CsNi(SCN)3 (space group P21/c) was studied in DFT-r2SCAN, where its distance to the convex hull equals 197 meV atom⁻¹, its cohesive energy of the solid equals 4.82 eV/atom and its density ρ equals 2.60 g/cm3.